LaTiPt₂Ge₂ [P3̄m1] by BEEF-vdW => unit cell volume (Z = 1) 117.3 Å³, volume per atom 19.55 Å³
AlPtS₂ [R3̄m] by OFR2 => unit cell volume (hexagonal axes, 12 atoms) 211.0 Å³, volume per atom 17.58 Å³
W₃NbS₆Se₂ [P3m1] by GFN1-xTB (tight binding) => volume of the unit cell (12 atoms) 206.8 Å³
YRhN₂ [R3̄m] by DFT-r2SCAN => volume of the conventional unit cell (hexagonal axes, Z = 3) 137.9 Å³, volume per atom 11.49 Å³
SrAuGa₃ [I4mm] by OFR2 => unit cell volume (10 atoms) 204.7 Å³
ZnPtF₆ [R3̄m] by DFT-PBE => cell volume (hexagonal axes) 468.3 Å³, number of atoms in the cell 24
AlGa₃Sb₄ [P4̄3m] by DFT-r2SCAN => unit cell volume 231.9 Å³, number of atoms in the cell 8
HfSi (hafnium monosilicide) [Pm3̄m] by DFT-PBEsol => cell volume V 34.55 Å³, number of formula units Z 1
FeRhSb [F4̄3m] by DFT-PBE => volume of the unit cell 222.8 Å³, number of atoms in the cell 12
V₂NbCN₂ [Pm] by PET-MAD-S 1.6 (machine-learned potential) => conventional cell volume (Z = 1) 62.19 Å³
Cs₂CuBr₃Cl [Immm] by r2SCAN+rVV10 => cell volume 459.2 Å³, number of formula units Z 2
HfNb₂Al [P4/mmm] by DFT-HSE06 => cell volume 73.96 Å³, number of formula units Z 1
Cu₂AuPSe₄ [I4̄2m] by DFT-r2SCAN => volume of the unit cell (Z = 2) 345.4 Å³, volume per atom 21.59 Å³
MoCrFe [Imma] by DFT-r2SCAN => unit cell volume (12 atoms) 152.5 Å³
W₅MoAl₂ [P4̄m2] by OFR2 => volume of the unit cell (8 atoms) 121.6 Å³
Na2TaNbO6 [P4/mmm] by DFT-PBE => volume of the unit cell 125.8 Å³, number of formula units Z 1, volume per atom 12.58 Å³
PdFe [Pm3̄m] by DFT-PBE (remark: not the ground state) => unit-cell volume (2 atoms) 28.47 Å³
rock-salt niobium nitride by DFT (LDA) => volume of the unit cell 82.63 Å³, number of formula units Z 4, volume per atom 10.33 Å³
GeTiO₄ [Cmmm] by rigid-ion Morse (force field) => unit cell volume (12 atoms) 119.1 Å³
PbSi₃C₂Ge₂ [R3m] by DFT-PBEsol => volume of the unit cell (hexagonal axes) 388.6 Å³, number of formula units Z 3, volume per atom 16.19 Å³
Rh₅Co₇ [P3m1] by DFT-PBEsol => unit cell volume (Z = 1) 143.9 Å³
InAlAsSb [Pm] by DFT-r2SCAN => cell volume (8 atoms) 230.4 Å³
zinc-blende gallium nitride by PBE+D3(BJ) => unit cell volume (8 atoms) 95.65 Å³, volume per atom 11.96 Å³
MoOCl₄ (molybdenum oxytetrachloride) [I4] by rev-vdW-DF2 => volume of the conventional unit cell 274.8 Å³, number of atoms in the cell 12